DFT results

compound	symmetry	theory	estimated lowest 4f→5d absorption energy of Ce³⁺ [eV]
YMgSiO4F	C2/c	r2SCAN+U ΔSCF, scaled to measurement	3.99
Li4Ca3Si2N6	C2/m	r2SCAN+U ΔSCF, scaled to measurement	1.66